DFT-r2SCAN run on Al4Ti [I4/m] finished: total magnetic moment = 0.00 μB per formula unit